Computed values

* SbSiTe3 [R-3, no. 148]: DD-RSH-CAM with spin-orbit coupling calculated excess of the least direct gap over the band gap by DD-RSH-CAM 0.03 eV
* rock-salt calcium oxide: DD-RSH-CAM calculated excess of the least direct gap over the band gap by DD-RSH-CAM 0.43 eV
* PbHg3Ti4O12 [Im-3]: DD-RSH-CAM with spin-orbit coupling calculated excess of the least direct gap over the band gap by DD-RSH-CAM 0.00 eV
* AlAsGa2Se3 [Cm, no. 8]: DD-RSH-CAM with spin-orbit coupling calculated excess of the least direct gap over the band gap by DD-RSH-CAM 0.10 eV
* Ca6ClI2N3 [P-3m1, no. 164]: DD-RSH-CAM with spin-orbit coupling calculated excess of the least direct gap over the band gap by DD-RSH-CAM 0.00 eV
* gamma-germanium nitride: DD-RSH-CAM with spin-orbit coupling calculated excess of the least direct gap over the band gap by DD-RSH-CAM 0.05 eV
* schiavinatoite (BNbO4): DD-RSH-CAM with spin-orbit coupling calculated excess of the least direct gap over the band gap by DD-RSH-CAM 0.03 eV
* C6H5O4N3 [P21/c]: DD-RSH-CAM calculated excess of the least direct gap over the band gap by DD-RSH-CAM 0.06 eV
* CuGa2AsTe2 [I-4m2]: DD-RSH-CAM with spin-orbit coupling calculated excess of the least direct gap over the band gap by DD-RSH-CAM 0.00 eV
* AuCsS3Sn [C2/m, no. 12]: DD-RSH-CAM with spin-orbit coupling calculated excess of the least direct gap over the band gap by DD-RSH-CAM 0.11 eV
* BCuTe2 [I-42d, no. 122]: DD-RSH-CAM with spin-orbit coupling calculated excess of the least direct gap over the band gap by DD-RSH-CAM 0.18 eV
* Al2HfO5 [Cmcm, no. 63]: DD-RSH-CAM with spin-orbit coupling calculated excess of the least direct gap over the band gap by DD-RSH-CAM 0.00 eV